Q: What does DFT (r2SCAN) give for Ag8Au [I4/mmm, No. 139]?
A: The computed band gap E_g is 0.0 eV.

Q: What does Boltzmann transport with scattering in proportion to the density of states (r2SCAN's bands fitted to HSE06's, with spin-orbit coupling) give for LiTlS [P4/nmm, No. 129] (temperature: 900, bands: hse06, doping: 19)?
A: The S (n_e = 10¹⁹ cm⁻³, T = 900 K, τ⁻¹ ∝ DOS) is -372 μV/K and the thermopower at 900 K for 10¹⁹ cm⁻³ hole doping with a scattering rate proportional to the density of states is 405 μV/K.